Calculated properties

With r²SCAN, we obtain for a (001)-oriented monoclinic double perovskite Sr2YNbO6 surface (terminated by O over 2 Sr and, on the other side, terminated by 2 O over YNb) a mean surface energy γ of 1.14 J m⁻², an energy of occupied surface states above the valence band maximum of 0.76 eV and a mean tensile surface stress τ (in-plane average) of 0.9 N/m.
With r²SCAN with HSE06 band edges, we obtain for Cu substituting for Mg (Cu_{Mg}) in monoclinic Li4Ca2MgSi2N6 in C2/m (in the growth that favours it most) a defect formation energy at the valence band maximum (q = 0) of 1.74 eV and a defect formation energy at the valence band maximum (q = -1) of 4.23 eV.
With r²SCAN, we obtain for tetragonal LaGa3Al in I4mm a NN Ga–Al separation of 2.50 Å and a NN La–Ga separation of 3.37 Å.
Calculations on cubic InBi in Pm-3m with r²SCAN yield a volumetric mass density of 9.23 g/cc, a signed distance to the hull of all other phases (positive above) of 195 meV per atom, a crystal binding energy relative to isolated atoms of 2.23 eV/atom and a D(EF) of 0.53 per eV per atom.
With LDA, we obtain for rhombohedral SrNi2Si in R-3m a volume per atom of 17.4 Å³/atom.
Calculations on trigonal MgCl2(0001) on top of tetragonal CuAlS2(101) with r²SCAN+rVV10 yield an interfacial work of separation of 0.166 J m⁻², a closest atomic contact across the interface of 3.37 Å and an interface dipole (ID) of -0.0554 eV.
Calculations on trigonal Li3YMn2Zr2N6 in P3m1 with HSE yield a theoretical Eg (direct) of 1.22 eV.
Calculations on perovskite RbMnF3 with r²SCAN yield a spin moment per Mn atom of 4.22 μB.